film of fcc Au (111) on monoclinic Cu$_2$GeS$_3$ (010) / r2SCAN+rVV10 with HSE06 band edges (remark: this method failed a lab check: a barrier's change between two metals on one substrate) / electron barrier height: 0.547 eV / hole barrier height: 0.683 eV
LaH2 on diamond(001) / r2SCAN with HSE06 band edges (remark: this method failed its lab check) / electron barrier height: 4.16 eV / hole barrier height: 1.14 eV
amorphous Hf1O1.22N0.52 on 4H-SiC / r2SCAN with hybrid band edges (remark: a learned potential made the glass; this method failed a lab check: barrier for electrons) / conduction band offset (barrier for electrons): 0.113 eV
Fm-3m HfN(100) on Fm-3m K2S(111) / r2SCAN+rVV10 with HSE06 band edges (remark: this method failed a lab check: a barrier's change between two metals on one substrate) / electron barrier height: 0.08 eV / hole barrier height: 3.28 eV
V (110)/AlF$_3$ (01$\bar{1}$2) / r2SCAN+rVV10 with HSE06 band edges / electron barrier height: 3.22 eV
film of fluorite-type NiSi$_2$ (110) on orthorhombic BaB$_2$Se$_6$ (001) / r2SCAN+rVV10 with HSE06 band edges (remark: this method failed a lab check: a barrier's change between two metals on one substrate) / electron barrier height: 1.25 eV / hole barrier height: 1.34 eV
film of tetragonal CuAl$_2$ (110) on tetragonal Rb$_2$HgO$_2$ (001) / r2SCAN+rVV10 with HSE06 band edges (remark: this method failed a lab check: a barrier's change between two metals on one substrate) / electron barrier height: 0.22 eV / hole barrier height: 3.17 eV
Ta (111)/1L-ZrSe$_3$ junction / r2SCAN+rVV10 with HSE06 band edges (remark: the sheet didn't stay whole; this method failed a lab check: a barrier's change between two contacts, against spectra) / electron barrier height: 0.0809 eV / hole barrier height: 1.14 eV